DFT results

Within r2SCAN+rVV10 with HSE06 band edges, a missing Cd atom (V_{Cd}) in tetragonal HgCdTe2 (P-4m2, tetragonal) (in the growth environment that most promotes this defect) is found to have a ΔE_f(q = +2) with the Fermi energy at the VBM of 1.48 eV, a ΔE_f(q = 0) with the Fermi energy at the VBM of 1.26 eV and a ΔE_f(q = -2) with the Fermi energy at the VBM of 1.72 eV.
Within r2SCAN with HSE06 band edges, Ga on the Zn site (Ga_{Zn}) in defect chalcopyrite ZnGa2Se4 (I-4, tetragonal) (in the growth environment that most promotes this defect) is found to have a ΔE_f(q = +1) with the Fermi energy at the VBM of -1.34 eV, a ΔE_f(q = 0) with the Fermi energy at the VBM of 1.06 eV and a ΔE_f(q = -1) with the Fermi energy at the VBM of 3.49 eV.